Calculations on MoSi2-type Au2Al [I4/mmm] (+1% biaxial strain in the (110) plane) with HSE06 yield a min. optical phonon freq. at Γ (imag. as negative) of 76.41 cm-1.